Calculated properties

Calculations on B4Co4LaSc (P4/mmm) with r²SCAN yield a plasma energy ħω_p of 2.90 eV, a Fermi velocity vF (rms) of 3.50 ×10⁵ m/s, an electrical resistivity times electron MFP of 22.1 ×10⁻¹⁶ Ω m², a min. plasma freq. of 2.79 eV, a maximum Drude plasma frequency of 3.11 eV and a ρ0λ along the best axis of 20.4 ×10⁻¹⁶ Ω m².